| Compound | Space group | Functional | Calculated band gap [eV] |
|---|---|---|---|
| CsSbH2Cl8 | P-1 | HSE | 3.40 |